Computed values

r²SCAN predicts that Bi6SbO12 in R-3 has a unit cell volume (hexagonal axes, 57 atoms) of 869.8 Å³ and a volume per atom of 15.26 Å³.